DFT results

non-crystalline B0.882N0.118:H (24 at.% H, 1.426 g/cc)
functional: DFT-r2SCAN
remark: a learned potential made the glass
εs: 5.272

amorphous Si63B37 oxynitride with 45% N
functional: DFT-r2SCAN
remark: a learned potential made the glass
εs: 4.82